Ba2AgIn3Sn4 (P-4m2) / r2SCAN / unscreened plasma energy of free electrons 4.29 eV / least unscreened plasma energy over polarisations 1.46 eV / lowest plasmon 10.73 eV / plasmonic quality −ε1/ε2 at 633 nm 0.02 / sunlight absorbed by an opaque piece 40 % / daylight through a 10 nm film 20 %
C6H15N3O9 (P21) / r2SCAN+rVV10 shifted to the HSE06 gap / onset of direct absorption at 1 per μm 5.55 eV / computed onset above band gap 0.24 eV / onset of direct absorption at 10 per μm 6.50 eV / direct absorption at 589 nm 0.00 per μm / efficiency of an ideal solar cell 0.5 μm thick by direct absorption 0.0 %
Rb2PdRh2S4 (Fmmm) / r2SCAN / field gradient Vzz (Rb) -2.71 ×10²¹ V/m² / field gradient's asymmetry (Rb) 0.01 / quadrupole coupling size (Rb) 8.76 MHz / highest NQR line (Rb) 4.38 MHz / field gradient Vzz (Rh) -6.60 ×10²¹ V/m² / field gradient's asymmetry (Rh) 0.18
rhombohedral AlF3(0001) grown on rhombohedral ZnPdF6(0001) / r2SCAN+rVV10 with HSE06 band edges / valence offset (film less substrate) -0.43 eV / conduction offset (film less substrate) 6.42 eV
(103) Sc2SeS2 surface (Immm), top layer S, then Sc2Se / r2SCAN / outer atoms move out from slab middle (S) 0.29 Å
Sc3CuGa3Ge2 (P-62m) / r2SCAN / electrons per atom (filled shells, Ga 4p) 2.4 / band centre from the Fermi level (filled shells, Ga 4p) -3.99 eV / electrons per atom (filled shells, Ge 4s) 1.3 / band centre from the Fermi level (filled shells, Ge 4s) -9.23 eV / electrons per atom (filled shells, Ge 4p) 3.1 / band centre from the Fermi level (filled shells, Ge 4p) -3.40 eV
SrNi4Sn2 (I4/mcm) / r2SCAN / electrons per atom (filled shells, Ni 3d) 9.0 / band centre from the Fermi level (filled shells, Ni 3d) -1.66 eV / electrons per atom (filled shells, Sn 5s) 1.5 / band centre from the Fermi level (filled shells, Sn 5s) -8.13 eV / electrons per atom (filled shells, Sn 5p) 3.3 / band centre from the Fermi level (filled shells, Sn 5p) -3.39 eV
C17H11Br2NO2 (P-1) / r2SCAN+rVV10 shifted to the HSE06 gap / refractive index at 589 nm (at 29° from b) 1.80 / refractive index at 589 nm (at 43° from a) 1.96 / refractive index at 589 nm (at 15° from c) 2.48